Simulation summary

A (010)-oriented slab of MnFe6Al5 (parent-cubic {110} orientation, thickness of about 12 Å, with replacement of the outermost aluminum by magnesium) was studied in PBEsol+DMFT, where its Sommerfeld parameter γ equals 155.3 mJ/(mol K²). Within r2SCAN+rVV10, amorphous (SnO2)0.65(ZnO)0.22(WO3)0.13 (remark: a learned potential made the glass) is found to have a vibrational entropy at 300 K of 2.45 k_B per atom and a zero-point energy (ZPE) of 68.5 meV atom⁻¹. BaRh2GeAs [I4mm] (biaxially strained by +1.5% in the (001) plane) was studied in PBEsol+DMFT, where its Sommerfeld parameter γ equals 6.445 mJ/(mol K²). YPdGa2 [Cmcm] was studied in PBEsol+DMFT, where its Sommerfeld parameter γ equals 4.020 mJ/(mol K²).